Compound; Symmetry; Functional; Result
AuBi2K5; No. 166; r2SCAN; "conventional cell volume (hexagonal axes, 24 atoms) 925.6 Å³; volume per atom 38.57 Å³"
In6Sb3SeTe2; No. 12; HSE06; "unit-cell volume 670.9 Å³; number of formula units Z 2; volume per atom 27.95 Å³"
β-Sn; No. 141; TPSS; "unit-cell volume 110.4 Å³; number of atoms in the cell 4"
Ag2CuSn; No. 11; PBEsol; volume of the conventional unit cell (8 atoms) 134.3 Å³
Cs; No. 229; revPBE; "cell volume (2 atoms) 258.4 Å³; volume per atom 129.2 Å³"
HfS2Se2Ti; No. 10; PBE+D3(BJ); "cell volume V 127.0 Å³; number of atoms in the cell 6"
pyrite-type NiS2; No. 205; r2SCAN; unit-cell volume (12 atoms) 184.7 Å³
NiFeO(PO4); C2/c; PBE+U; unit cell volume (32 atoms) 362.6 Å³
CCu3S; No. 47; PBE; unit-cell volume (5 atoms) 64.74 Å³
Se5SnSr2; No. 18; rev-vdW-DF2; "unit-cell volume 1726 Å³; number of atoms in the cell 64"
Al3AuLa3Si2; No. 189; PBEsol; "unit-cell volume 197.2 Å³; number of atoms in the cell 9; volume per atom 21.91 Å³"
Be3Se4Zn; No. 215; r2SCAN; unit cell volume (Z = 1) 148.3 Å³